Calculated properties

CaSrBa2O8 (Immm) by WC -> volume of the conventional unit cell 351.0 Å³, number of formula units Z 2
ferroelectric CsH2PO4 by MACE-MPA-0 (machine-learned potential) -> volume of the conventional unit cell (16 atoms) 250.1 Å³
NbAl2 (Fm-3m) by DFT-PBE -> volume of the conventional unit cell (12 atoms) 243.9 Å³
AlScO3 (R3) by DFT-PBEsol -> volume of the conventional unit cell (hexagonal axes) 310.2 Å³, number of formula units Z 6